Calculated properties

According to Hartree-Fock, BaTiV$_{2}$O$_{8}$ (C2/m, monoclinic) has a calculated smallest direct gap of 12.75 eV.
At the r2SCAN with spin–orbit coupling level, holes in pyrochlore Bi2Sn2O7 (Fd-3m) (remark: The holes are so heavy that they may hop rather than move in bands, which the calculation assumes) shows a Seebeck coefficient at 900 K (doping 1e+18 per cm³) of 845 μV/K, a Seebeck coefficient at 900 K (doping 1e+19 per cm³) of 647 μV/K, a Seebeck coefficient at 900 K (doping 1e+20 per cm³) of 448 μV/K and a Seebeck coefficient at 900 K (doping 1e+21 per cm³) of 246 μV/K.
According to r2SCAN, PdTlSe (C2/m) has a volume of 25 Å³/atom.
At the r2SCAN+rVV10 level, CsRbAu$_{2}$Se$_{2}$ (Amm2, orthorhombic) shows an electrons per atom (filled shells, Cs 5p) of 6.0, a band centre from the valence band top (filled shells, Cs 5p) of -8.55 eV, an electrons per atom (filled shells, Rb 4p) of 6.0, a band centre from the valence band top (filled shells, Rb 4p) of -11.33 eV, an electrons per atom (filled shells, Au 5d) of 9.6 and a band centre from the valence band top (filled shells, Au 5d) of -3.40 eV.
According to r2SCAN, Ba$_{2}$Au$_{6}$Sn$_{3}$ (P$\bar{6}$2m, hexagonal) has an energy of formation of -0.5 eV/atom.
According to r2SCAN, Y$_{3}$TaO$_{7}$ (C222$_{1}$, orthorhombic) has a static permittivity of 23.
According to r2SCAN+rVV10, Rb$_{2}$SeI$_{4}$ (I4/mmm, tetragonal) has a nearest neighbours (Se–I) of 2.83 Å and a nearest neighbours (Rb–I) of 3.72 Å.
At the r2SCAN+rVV10 level, Ba$_{2}$OSe (Cmc2$_{1}$, orthorhombic) shows a calculated least direct gap of 2.44 eV.
At the r2SCAN level, KAgNpS$_{3}$ (Cmcm, orthorhombic) shows a vibrational free energy (50 K) of 29 meV/atom, a vibrational free energy (100 K) of 24 meV/atom, a vibrational free energy (200 K) of 2 meV/atom, a vibrational free energy (298 K) of -31 meV/atom, a vibrational free energy (600 K) of -175 meV/atom and a vibrational free energy (1000 K) of -425 meV/atom.
At the HSE06 level, AgGeBi (P3m1) (on the lattice of AuGeBi) shows a lowest optical phonon at the zone centre (negative if imaginary) of 71.43 cm⁻¹.
At the r2SCAN+D3(BJ)-ATM level, a sheet of CdI2-type CaI2 (P-3m1) (2 layers) shows a cleavage energy of 0.1 J/m2.
At the GFN1-xTB (tight binding) level, B4N2PAs (Cm) (remark: doubtful: it relaxed to a cell whose proportions differ from the given one's by over 8%) shows a calculated band gap of 0.0 eV.